r2SCAN meta-GGA predicts that the (001) surface of BaIrO2 (Cmcm) (ending in half a plane of Ir over BaO2) has a scalar surface stress ½ Tr f (positive if tensile) of -0.8 N/m.
r2SCAN meta-GGA predicts that the (110) surface of TiFeSb (titanium iron antimonide) (F4̄3m) (top layer TiFeSb, then TiFeSb) has a scalar surface stress ½ Tr f (positive if tensile) of 0.9 N/m.
r2SCAN+rVV10 gives the (101) surface of AgBiP2S6 (P-1) (ending in AgS2 over Bi) a scalar surface stress ½ Tr f (positive if tensile) of 0.0 N/m.
r2SCAN meta-GGA predicts that the (011) surface of MoMn2B4 (Immm) (ending in half a plane of Mo over Mn) has a scalar surface stress ½ Tr f (positive if tensile) of 0.8 N/m.
r2SCAN meta-GGA predicts that the (100) surface of Ruddlesden–Popper Sr₄Ru₃O₁₀ (Cmce) (top layer O, then Sr) has a scalar surface stress ½ Tr f (positive if tensile) of 1.7 N/m.
r2SCAN+U predicts that the (101) surface of Ag₂VF₆ (silver vanadium fluoride) (P4₂/mnm) (top layer Ag, then F) has a scalar surface stress ½ Tr f (positive if tensile) of 0.1 N/m.
r2SCAN meta-GGA gives the (001) surface of intermetallic La₂IrAgZn (P2₁/m) (top layer LaAgZn, then Ir) a scalar surface stress ½ Tr f (positive if tensile) of 0.0 N/m.
r2SCAN meta-GGA predicts that the (110) surface of Sr₂Cu₂O₅ (strontium copper oxide) (Pbam) (top layer O, then Cu) has a scalar surface stress ½ Tr f (positive if tensile) of 1.0 N/m.
r2SCAN meta-GGA gives the (110) surface of Ta2C (Pnnm) (ending in Ta over Ta and 2 C) a scalar surface stress ½ Tr f (positive if tensile) of 2.1 N/m.
r2SCAN meta-GGA predicts that the (010) surface of Ti5NbO12 (C2/m) (ending in 3 O over Ti5NbO6) has a scalar surface stress ½ Tr f (positive if tensile) of 2.0 N/m.
r2SCAN+rVV10 predicts that the (110) surface of Hg4Se3S (Pmn21) (ending in HgS over HgSe) has a scalar surface stress ½ Tr f (positive if tensile) of 0.3 N/m.
r2SCAN meta-GGA gives the (10-10) surface of Zr2Fe3Si (P63/mmc) (ending in Zr2Fe over 2 Fe) a scalar surface stress ½ Tr f (positive if tensile) of 2.7 N/m.
r2SCAN meta-GGA predicts that the (010) surface of CaRh₂B₂ (calcium rhodium boride) (Fddd) (top layer B, then CaRh₂) has a scalar surface stress ½ Tr f (positive if tensile) of 2.1 N/m.
r2SCAN meta-GGA predicts that the (100) surface of intermetallic CePt₄In (F4̄3m) (top layer half a layer of Ce, then 2 Pt) has a scalar surface stress ½ Tr f (positive if tensile) of 2.6 N/m.
r2SCAN meta-GGA gives the (110) surface of wurtzite-derived Zn₃WN₄ (top layer Zn, then N and Zn) a scalar surface stress ½ Tr f (positive if tensile) of -1.3 N/m.
r2SCAN meta-GGA predicts that the (101) surface of LaMnOSe₂ (C2/m) (top layer O, then Se) has a scalar surface stress ½ Tr f (positive if tensile) of 1.6 N/m.
r2SCAN meta-GGA gives the (101̄1) surface of scandium monosulfide (ScS) (P6₃/mmc) (top layer half a layer of S, then S and Sc) a scalar surface stress ½ Tr f (positive if tensile) of 1.2 N/m.
r2SCAN meta-GGA predicts that the (101) surface of intermetallic ZrTi₂Al₄ (I4/mmm) (top layer 2 Al, then Ti) has a scalar surface stress ½ Tr f (positive if tensile) of 1.2 N/m.
r2SCAN+rVV10 gives the (0001) surface of intermetallic Ba₅Bi₃ (P6₃/mcm) (top layer half a layer of Ba, then Ba₃Bi₃) a scalar surface stress ½ Tr f (positive if tensile) of 0.0 N/m.
r2SCAN+rVV10 gives the (100) surface of MgHg₂Te₃ (magnesium mercury telluride) (Cmc2₁) (top layer HgTe, then MgTe) a scalar surface stress ½ Tr f (positive if tensile) of 0.2 N/m.
r2SCAN meta-GGA predicts that the (100) surface of UPS (P4/nmm) (top layer half a layer of UPS, then UPS) has a scalar surface stress ½ Tr f (positive if tensile) of 1.1 N/m.
r2SCAN meta-GGA predicts that the (110) surface of KHg2-type SrAl₂ (top layer Al, then Sr) has a scalar surface stress ½ Tr f (positive if tensile) of -0.3 N/m.
r2SCAN+rVV10 predicts that the (100) surface of CaYAuTe₃ (calcium yttrium gold telluride) (P2₁/m) (top layer Te, then Au) has a scalar surface stress ½ Tr f (positive if tensile) of -0.5 N/m.
r2SCAN meta-GGA predicts that the (101̄0) surface of Sc₂InSe (scandium indium selenide) (P6₃/mmc) (top layer In (out of Sc₂In), then 2 Sc (out of Sc₂In) and 2 Se) has a scalar surface stress ½ Tr f (positive if tensile) of 0.4 N/m.
r2SCAN meta-GGA gives the (010) surface of K₂Cu₃(SeO₃)₄ (P1̄) (top layer K, then O) a scalar surface stress ½ Tr f (positive if tensile) of 0.1 N/m.
r2SCAN meta-GGA gives the (010) surface of tricopper silicide (Cu₃Si) (Pmmn) (top layer half a layer of Cu, then CuSi) a scalar surface stress ½ Tr f (positive if tensile) of 1.0 N/m.
r2SCAN meta-GGA gives the (010) surface of LiLa₄CuO₈ (lithium lanthanum copper oxide) (Cmmm) (top layer O, then O and 2 La) a scalar surface stress ½ Tr f (positive if tensile) of 2.5 N/m.
r2SCAN meta-GGA predicts that the (20-1) surface of La2AuSn2 (C2/m) (ending in La over LaSn) has a scalar surface stress ½ Tr f (positive if tensile) of 0.5 N/m.
r2SCAN meta-GGA predicts that the (100) surface of B2 ScPd (top layer half a layer of Pd, then Sc) has a scalar surface stress ½ Tr f (positive if tensile) of 0.6 N/m.
r2SCAN meta-GGA predicts that the (001) surface of Ta₃B₄ (tantalum boride) (Immm) (top layer Ta, then B) has a scalar surface stress ½ Tr f (positive if tensile) of 5.5 N/m.